First-principles data

4H-silicon carbide, Cr substitutional on Si, site 2b at 1/3 2/3 0.25, in the growth that favours it most; r2SCAN with HSE06 band edges; midgap formation energy 1.84 eV